Calculated properties

CuAuSbTe (space group R-3m) by DFT-r2SCAN => convex hull distance ΔE_hull 105 meV atom⁻¹, cohesive energy per atom 3.03 eV atom⁻¹, DOS at the Fermi level 0.47 per eV per atom, unrenormalized Sommerfeld coefficient γ_0 4.40 mJ/(mol K²), mass per unit volume 8.89 g cm⁻³, spin-orbit-corrected formation energy per atom -0.001 eV atom⁻¹
Ni2Pd2Pt5 (space group C2/m) by DFT-r2SCAN => convex hull distance ΔE_hull 40 meV atom⁻¹, cohesive energy per atom 5.17 eV atom⁻¹, DOS at the Fermi level 0.89 per eV per atom, unrenormalized Sommerfeld coefficient γ_0 18.81 mJ/(mol K²), mass per unit volume 16.75 g cm⁻³, spin-orbit-corrected formation energy per atom -0.061 eV atom⁻¹